formula	symmetry	theory	result
rhombohedral Mg₂MnWO₆	R3, no. 146	r2SCAN+U and HSE06	C11 267 GPa; C12 116 GPa; C13 82.3 GPa; C33 243 GPa; C44 58.8 GPa; C14 17.0 GPa
monoclinic Ca₃Mg₇In₄	C2/m, no. 12	DFT-r2SCAN	Im ε_inter at ħω = 3 eV 9.5; Im ε_inter at ħω = 5 eV 3.1
Ru5Si3	Pbam	DFT-r2SCAN	plasma frequency ωp 3.1 eV; RMS Fermi speed 0.26 ×10⁶ m/s; spin-summed Fermi-level DOS 0.71 per eV per atom; total e–ph coupling constant 0.69; electron-phonon coupling parameter for transport 0.72; phonon energy at which the cumulative transport electron-phonon coupling reaches half its total 17 meV
SrPt	Cmcm	DFT-r2SCAN	B0 54 GPa
rhombohedral SrPd₃	R3̄m, no. 166	DFT-r2SCAN	optical reflectivity R at 450 nm 51 %; optical reflectivity R at 550 nm 57 %; optical reflectivity R at 633 nm 56 %; optical reflectivity R at 650 nm 56 %
tetragonal CeNi₂Si₂	I4/mmm, no. 139	DFT-r2SCAN	per-atom electron population of the occupied Si(3p) states 2.9; occupied Si 3p band center relative to the Fermi level -3.34 eV
orthorhombic Ca₃AgAu₃	Imm2, no. 44	DFT-r2SCAN	volume 25 Å³/atom
rhombohedral Mn₅O₈	R3̄, no. 148	r2SCAN+U	shear modulus 74 GPa; Young modulus 192 GPa